Q: What does r2SCAN+rVV10 give for Sr2NiO3Cl in P4/nmm?
A: The volume of the conventional unit cell is 209.8 Å³, the number of atoms in the cell is 14 and the volume per atom is 14.99 Å³.

Task: estimate the DFT-r2SCAN result for Fe2TiAl in P4/mmm, tetragonal.
Answer: unit cell volume 51.28 Å³ and number of formula units Z 1